Calculations on BaPbGe (Pnma, #62) with DFT-r2SCAN yield a net moment of 0.0 μB per atom.

With DFT-r2SCAN, we obtain for Ca2Ni3Sn5 (Cmc21) a plasma frequency of 3.22 eV, a rms Fermi velocity of 5.11 ×10⁵ m/s, a resistivity times mean free path of 25.6 ×10⁻¹⁶ Ω m², a lowest plasma frequency of 1.69 eV, a highest plasma frequency of 4.59 eV and a resistivity times mean free path along best axis of 13.1 ×10⁻¹⁶ Ω m².

With DFT-r2SCAN, we obtain for LaPtAuSi<sub>2</sub> (P4/nmm, #129) an electrons per atom (filled shells, La 5d) of 2.3, a band centre from the Fermi level (filled shells, La 5d) of -2.88 eV, an electrons per atom (filled shells, La 4f) of 0.2, a band centre from the Fermi level (filled shells, La 4f) of -2.16 eV, an electrons per atom (filled shells, Pt 5d) of 8.9 and a band centre from the Fermi level (filled shells, Pt 5d) of -4.53 eV.

With DFT-r2SCAN, we obtain for Cr<sub>5</sub>Rh<sub>6</sub>As (Immm, #71) a states at the Fermi level per eV per atom of its element (Cr 3d) of 0.66, a states at the Fermi level per eV per atom of its element (Rh 4d) of 0.47, a states at the Fermi level per eV per atom of its element (As 4s) of 0.028 and a states at the Fermi level per eV per atom of its element (As 4p) of 0.17.

Calculations on CaMnO<sub>2</sub>Cl (C2/m, #12) with r2SCAN+U shifted to the HSE06 gap yield a refractive index at long wavelengths of 1.89, an electronic permittivity of 3.58, a refractive index at 589 nm of 1.95, a birefringence at long wavelengths of 0.181, a birefringence at 589 nm of 0.231 and a Abbe number of 16.

Calculations on N on O's site in HgCdO2 (R-3m) with r2SCAN with HSE06 band edges yield a zero phonon line (hole capture at charge -1) of 1.65 eV, a relaxation energy (hole capture at charge -1) of 0.32 eV, a mean phonon energy (hole capture at charge -1) of 38 meV and an emission peak if radiative (hole capture at charge -1) of 1.33 eV.

With DFT-r2SCAN, we obtain for Zn<sub>3</sub>BeSe<sub>4</sub> (P-43m, #215) a highest phonon frequency of 469 cm-1, a highest longitudinal phonon frequency at gamma of 469 cm-1, a mean phonon frequency of 192 cm-1, a Debye temperature of the mean phonon frequency of 367 K, a widest phonon gap of 181 cm-1 and a zero point energy of 35.6 meV/atom.

Calculations on WPd7 (I4/mmm) with DFT-r2SCAN yield a field gradient Vzz (W) of -3.84 ×10²¹ V/m² and a field gradient's asymmetry (W) of 0.00.

With DFT-r2SCAN, we obtain for Ge<sub>9</sub>O<sub>3</sub>N<sub>10</sub> (P6<sub>3</sub>/m, #176) a density of 4.13 g/cm³, an energy above competing phases of 28 meV/atom and a cohesive energy of 4.62 eV/atom.

Calculations on Mg<sub>7</sub>NiO<sub>8</sub> (P4/nmm, #129) with r2SCAN+U yield a largest atomic moment of 1.67 μB, a magnetisation of 0.00 T and a lead of parallel spins over the best other order of -76 meV per magnetic atom.

With DFT-r2SCAN, we obtain for ordered Mg<sub>0.5</sub>Zn<sub>0.5</sub>Ag(111) surface (Fm-3m, #225) (Mg-terminated, with Ag beneath) a work function of 3.5 eV.

Calculations on a chlorine dopant on an oxygen site in orthorhombic La<sub>2</sub>TiO<sub>5</sub> (4c (0.26, 0.25, 0.38)) with r2SCAN with HSE06 band edges yield a zero phonon line (hole capture at charge 0) of 4.09 eV, a relaxation energy (hole capture at charge 0) of 1.24 eV, a mean phonon energy (hole capture at charge 0) of 61 meV, a lower bound on the Huang Rhys factor (hole capture at charge 0) of 20.2, a classical barrier to nonradiative capture (hole capture at charge 0) of 1.64 eV and an emission peak if radiative (hole capture at charge 0) of 2.85 eV.